Simulation summary

formula & symmetry & system & theory & remark & result \\
\hline
rhombohedral Sc$_2$GeTe & R-3m & - & DFT-r2SCAN & - & volume 23 Å³ per atom \\
Mg3Be on amorphous HfSiO4 & - & - & DFT-r2SCAN & a learned potential made the glass & work function of the parted electrode 3.46 eV \\
Dy2CdS4 & Fd-3m & (111) surface & DFT-r2SCAN & - & surface energy 0.8 J/m² \\
hexagonal Zr$_5$AlSn$_3$ & P6$_3$/mcm & - & DFT-r2SCAN & - & resistivity times mean free path along worst axis 36.6 ×10⁻¹⁶ Ω m² \\
CaMn8S16 & P-3m1 & - & r2SCAN+rVV10 & - & calculated layer band gap 0.00 eV; calculated layer gap of one spin 0.88 eV \\
cubic LiZrPtIn & F-43m & - & MACE-MPA-0 (machine-learned potential) & - & lowest optical phonon at the zone centre (negative if imaginary) 135.7 cm⁻¹ \\
orthorhombic Zr$_6$ZnGa$_5$ & Immm & - & DFT-r2SCAN & - & reflectance (450 nm) 46 %; reflectance (550 nm) 49 %; reflectance (633 nm) 52 %; reflectance (650 nm) 52 % \\
rhombohedral Ti$_5$Hg$_2$C$_3$ & R-3m & - & r2SCAN+DMFT at 600 K with a fixed double counting & - & magnetic ions' share of the states at the poorer edge of the gap by DMFT, taken as 0 if there is no gap or a wide band sets it 0.00 % \\
rhombohedral IrSe$_2$F & R3m & - & r2SCAN+rVV10 & - & mean Bader basin volume (Ir) 18.4 Å³; mean Bader basin volume (Se) 22.1 Å³; mean Bader basin volume (F) 17.7 Å³ \\
tetragonal Hg$_4$Te$_3$S(114) slab & P-4m2 & - & DFT-r2SCAN & - & surface energy 0.1 J/m² \\
tetragonal Sr$_2$Mg$_4$InGe$_3$ & P-4m2 & - & DFT-r2SCAN & - & volume 24 Å³ per atom \\
cubic C(110) on a cubic InP(110) substrate & - & - & r2SCAN+rVV10 & - & shortest distance across 1.88 Å \\